First-principles data

According to DFT-r2SCAN, CsVOF₃ in #100 has a conventional cell volume (12 atoms) of 195.5 Å³.